Calculated properties

We ran r2SCAN on CsKBi3 (space group Fmmm) and found that its cell volume (40 atoms) is 1846 Å³ and its volume per atom is 46.15 Å³.
We ran r2SCAN on Ru3FeBaKAs4 (space group Pmm2) and found that its cell volume (Z = 1) is 213.9 Å³.